{"compound": "BiSnSbO6", "space_group": "P312", "system": "substitutional Ni on the Sn site, in the growth that favours it most", "method": "r2SCAN with HSE06 band edges", "remark": "further charges may be stable", "formation energy ΔE_f with the Fermi level at the center of the bandgap [eV]": 0.18}
{"compound": "La6C3F2", "space_group": "C2/m", "method": "DFT (r2SCAN)", "stiffness matrix element C46 [GPa]": 4.9}
{"compound": "NaTeOF5", "space_group": "P1", "method": "DFT (r2SCAN)", "volume per atom [Å^3/atom]": 15.0}
{"compound": "CuScAs2O7", "space_group": "C2", "method": "DFT (r2SCAN)", "remark": "signs depend on the cell's orientation", "electronic contribution to the electro-optic coefficient r41 [pm/V]": -1.20, "electronic contribution to the electro-optic coefficient r43 [pm/V]": -6.02, "electronic contribution to the electro-optic coefficient r22 [pm/V]": -0.05, "electronic contribution to the electro-optic coefficient r52 [pm/V]": -0.68, "electronic contribution to the electro-optic coefficient r61 [pm/V]": 0.73, "electronic contribution to the electro-optic coefficient r63 [pm/V]": -0.63}
{"compound": "interface between Pb(111) and MgO(001) (rock salt structure)", "method": "r2SCAN+rVV10 with HSE06 band edges", "electron barrier height [eV]": 3.66}
{"compound": "ε-Ti2N", "method": "DFT (r2SCAN)", "calculated VBM–CBM gap [eV]": 0.00}
{"compound": "Hf5Ga3", "space_group": "P63/mcm", "system": "neutral Hf vacancy (8-fold site), 32-atom cell", "method": "DFT (r2SCAN)", "mean density of states in a window of roughly ±0.4 eV centred on E_F [states/eV per atom]": 0.658}
{"compound": "Ba2SrAs4", "space_group": "Fdd2", "system": "Sn on As's site, site 16b at 0.08 0 0.01", "method": "r2SCAN+rVV10 with HSE06 band edges", "(0/+1) CTL above the VBM [eV]": 0.15, "(0/+1) CTL below the CBM [eV]": 1.03, "(−1/0) CTL above the VBM [eV]": 0.72, "(−1/0) CTL below the CBM [eV]": 0.45}
{"compound": "La3AsSe3", "space_group": "R3c", "method": "derived from a search for surface states (r2SCAN+rVV10)", "remark": "may differ on a face or cut of like energy", "semi-local surface gap normalised to the bulk value, E_g,surf/E_g,bulk [%]": 100}
{"compound": "bixbyite In2O3", "space_group": "Ia-3", "system": "substitutional Mg on the In site paired with substitutional Mg on the In site", "method": "DFT (r2SCAN)", "metastable (−1/0) CTL above the VBM [eV]": 0.94, "metastable (−2/−1) CTL above the VBM [eV]": 0.77}
{"compound": "Y3CoAu", "space_group": "C2/m", "method": "DFT (r2SCAN)", "n(Y 4d) per atom summed over filled states": 2.1, "barycentre of the filled part of the Y 4d band referenced to the Fermi energy [eV]": -1.68, "n(Co 3d) per atom summed over filled states": 7.9, "barycentre of the filled part of the Co 3d band referenced to the Fermi energy [eV]": -1.80, "n(Au 5d) per atom summed over filled states": 9.6, "barycentre of the filled part of the Au 5d band referenced to the Fermi energy [eV]": -5.06}
{"compound": "CaAg2O4", "space_group": "I4_1/a", "system": "native Ca interstitial", "method": "r2SCAN with HSE06 band edges", "remark": "further charges may be stable", "(+1/+2) CTL above the VBM [eV]": 1.27, "(+1/+2) CTL below the CBM [eV]": 1.21, "(0/+1) CTL above the VBM [eV]": 1.77, "(0/+1) CTL below the CBM [eV]": 0.71}